Y8C4O3 (C2/m) was studied in DFT (r2SCAN), where its solar absorptance of an opaque sample equals 64 %, its fraction of daylight transmitted by a 10-nm-thick film equals 50 %, its spectral extent of optical hyperbolicity equals 0.00 eV and its absorptive part ε_2 of the interband dielectric function averaged from 800 to 2500 nm equals 15.
Within DFT (r2SCAN), YbMgSn (P-62m) is found to have a solar absorptance of an opaque sample of 48 %, a fraction of daylight transmitted by a 10-nm-thick film of 14 %, a spectral extent of optical hyperbolicity of 0.00 eV and an absorptive part ε_2 of the interband dielectric function averaged from 800 to 2500 nm of 18.
Within r²SCAN+U, AgNiF4 (Cmmm) is found to have a solar absorptance of an opaque sample of 86 %, a fraction of daylight transmitted by a 10-nm-thick film of 82 %, a spectral extent of optical hyperbolicity of 0.10 eV and an absorptive part ε_2 of the interband dielectric function averaged from 800 to 2500 nm of 2.4.
Eu3In2P4 (Pnnm) was studied in r²SCAN+rVV10, where its solar absorptance of an opaque sample equals 67 %, its fraction of daylight transmitted by a 10-nm-thick film equals 54 %, its spectral extent of optical hyperbolicity equals 0.00 eV and its absorptive part ε_2 of the interband dielectric function averaged from 800 to 2500 nm equals 9.0.